Simulation summary

Li3TbTl4 [Im-3m]; r2SCAN (remark: 4f moments left out); magnetic moment: 0.00 μB/formula unit
Li7In2 [P-3m1]; r2SCAN; magnetic moment: 0.00 μB/formula unit